1. Be2SbO3F [R3]: the RPA on formation and cohesion (on r²SCAN's orbitals) formation energy in the random phase approximation -2.51 eV atom⁻¹, RPA cohesive energy 4.97 eV atom⁻¹
2. In2GaAlAs4 [I-4]: the RPA on formation and cohesion (on r²SCAN's orbitals) (remark: from fcc In and grey As) formation energy in the random phase approximation -0.43 eV atom⁻¹